With r2SCAN+rVV10, we obtain for L12 PtCu3 a unit cell volume (Z = 1) of 49.68 Å³.

Calculations on Cs4Au2SbAs [Amm2] with PBEsol+D3(BJ) yield a unit cell volume of 555.5 Å³ and a number of formula units Z of 2.

Calculations on LaCoCd5 [P4/mmm] with PBEsol yield a unit cell volume (7 atoms) of 157.7 Å³ and a volume per atom of 22.53 Å³.

With r2SCAN, we obtain for Rb4PbO3 [Pbca] a unit cell volume of 1601 Å³ and a number of formula units Z of 8.

Calculations on InBNP [P3m1] with PBEsol yield a unit cell volume of 54.84 Å³ and a number of formula units Z of 1.

With r2SCAN, we obtain for ScAl2Si2 [P-3m1] a unit cell volume of 92.22 Å³ and a number of atoms in the cell of 5.

Calculations on Se [Pm-3m] with r2SCAN yield a unit cell volume of 22.29 Å³ and a number of atoms in the cell of 1.

With PBEsol, we obtain for Na2Au2TeSe [P4mm] a unit cell volume of 136.6 Å³, a number of formula units Z of 1 and a volume per atom of 22.76 Å³.

With PBEsol, we obtain for La2ZrTiGe2 [Immm] a unit cell volume of 279.1 Å³, a number of formula units Z of 2 and a volume per atom of 23.26 Å³.

With r2SCAN+D3(BJ)-ATM, we obtain for Hg3S2Se [Cm] a unit cell volume of 644.2 Å³ and a number of formula units Z of 4.

With PBEsol, we obtain for cubic perovskite CsHgF3 a unit cell volume (Z = 1) of 95.80 Å³ and a volume per atom of 19.16 Å³.

Calculations on Y3InC [Pm-3m] with r2SCAN yield a unit cell volume (5 atoms) of 118.9 Å³ and a volume per atom of 23.78 Å³.